First-principles data

Within M06-HF, BiSr2SbO6 in C2/m is found to have a calculated band gap of 9.7 eV. NbPdAu in I4mm was studied in r²SCAN, where its wavelength (dip in reflectance) equals 410 nm and its reflectance (dip in reflectance) equals 45 %. Within r²SCAN, GaMn2Ta in P4/mmm (remark: doubtful: the run may have ended in a false, metastable or unconverged electronic or spin state) is found to have a lattice constant a of 4.053 Å and a lattice constant c of 3.341 Å. Within r²SCAN, Ta3Ga in I-4 is found to have a resistivity times mean free path along worst axis of 31.2 ×10⁻¹⁶ Ω m². Within HSE06, WO3 in Aem2 is found to have a calculated band gap of 3.3 eV. As measured, WO3 (P21/c) has a band gap of 2.7 eV (indirect). Within HSE06, Mo_Te in 2H-MoTe2 in P6_3/mmc (remark: further charges may be stable) is found to have a zero phonon line (hole capture at charge -1) of 0.61 eV, a relaxation energy (hole capture at charge -1) of 0.17 eV, a mean phonon energy (hole capture at charge -1) of 17 meV, a lower bound on the Huang Rhys factor (hole capture at charge -1) of 10.0, a classical barrier to nonradiative capture (hole capture at charge -1) of 0.29 eV and an emission peak if radiative (hole capture at charge -1) of 0.44 eV. Within r²SCAN, MoW9Ta2 in P-3m1 ((11-20) biaxial strain, ε = -1.6%) is found to have a strain normal to the (11-20) plane of 1.401 %. Within r²SCAN, Ba4NaB3N6 in Im-3m is found to have a highest NQR line (N) of 0.150 MHz. AgPdLa2Sb4 in P-4m2 was studied in r2SCAN+rVV10, where its reflectance (450 nm) equals 48 %, its reflectance (550 nm) equals 44 %, its reflectance (633 nm) equals 41 % and its reflectance (650 nm) equals 40 %. Within PBEsol, Zr3Zn in Cmcm is found to have a density of 7.046 g/cm³, a mean distance to the nearest neighbour of 2.857 Å, a lattice constant a of 6.557 Å, a lattice constant b of 9.826 Å, a lattice constant c of 4.961 Å and a mean distance from the Zn site to its 12 nearest neighbours of 3.071 Å. Holes in orthorhombic ZnSb in Pbca was studied in HSE06 + SOC, where its highest power factor over relaxation time (300 K) equals 4.3 ×10¹⁰ W/(m K² s), its highest power factor over relaxation time (600 K) equals 11 ×10¹⁰ W/(m K² s) and its highest power factor over relaxation time (900 K) equals 20 ×10¹⁰ W/(m K² s). The (100) surface of Ge2STe in P2_1/m (5.8 Å thin film) was studied in HSE06 (remark: doubtful: the cell's symmetry or starting geometry may have kept it from a lower structure), where its calculated smallest direct gap equals 1.421 eV.